compound  space group  functional  result
ZrCoP  P21/m  r2SCAN  zirconium 4d density of states at the Fermi energy per eV per zirconium atom 0.39; cobalt 3d density of states at the Fermi energy per eV per cobalt atom 0.53; phosphorus 3p density of states at the Fermi energy per eV per phosphorus atom 0.075
orthorhombic Nb₁₂IrIn₃  Pmmm  r2SCAN  niobium 4d density of states at the Fermi energy per eV per niobium atom 1.05; iridium 5d density of states at the Fermi energy per eV per iridium atom 0.30; indium 5s density of states at the Fermi energy per eV per indium atom 0.031; indium 5p density of states at the Fermi energy per eV per indium atom 0.25
tetragonal SrMgBi₂  I4/mmm  r²SCAN+rVV10  strontium 4d density of states at the Fermi energy per eV per strontium atom 0.29; bismuth 6s density of states at the Fermi energy per eV per bismuth atom 0.007; bismuth 6p density of states at the Fermi energy per eV per bismuth atom 0.25
hexagonal Tm₆Co₃₀P₁₉  P6̄  r2SCAN  thulium 5d density of states at the Fermi energy per eV per thulium atom 0.25; cobalt 3d density of states at the Fermi energy per eV per cobalt atom 0.44; phosphorus 3p density of states at the Fermi energy per eV per phosphorus atom 0.13
tetragonal LaCu₂SbAs  P4/nmm  r2SCAN  lanthanum 5d density of states at the Fermi energy per eV per lanthanum atom 0.16; lanthanum 4f density of states at the Fermi energy per eV per lanthanum atom 0.094; copper 3d density of states at the Fermi energy per eV per copper atom 0.069; antimony 5s density of states at the Fermi energy per eV per antimony atom 0.005; antimony 5p density of states at the Fermi energy per eV per antimony atom 0.12; arsenic 4s density of states at the Fermi energy per eV per arsenic atom 0.028
hexagonal HfTiP₂  P6̄m2  r2SCAN  hafnium 5d density of states at the Fermi energy per eV per hafnium atom 0.43; titanium 3d density of states at the Fermi energy per eV per titanium atom 0.78; phosphorus 3p density of states at the Fermi energy per eV per phosphorus atom 0.041
tetragonal La₂ZnAl₇  P4mm  r2SCAN  lanthanum 5d density of states at the Fermi energy per eV per lanthanum atom 0.79; lanthanum 4f density of states at the Fermi energy per eV per lanthanum atom 0.18; zinc 3d density of states at the Fermi energy per eV per zinc atom 0.014; aluminum 3p density of states at the Fermi energy per eV per aluminum atom 0.24
tetragonal La₂Pd₃ZnGa₄  P4̄m2  r2SCAN  lanthanum 5d density of states at the Fermi energy per eV per lanthanum atom 1.07; lanthanum 4f density of states at the Fermi energy per eV per lanthanum atom 0.11; palladium 4d density of states at the Fermi energy per eV per palladium atom 0.27; zinc 3d density of states at the Fermi energy per eV per zinc atom 0.018; gallium 4s density of states at the Fermi energy per eV per gallium atom 0.053; gallium 4p density of states at the Fermi energy per eV per gallium atom 0.75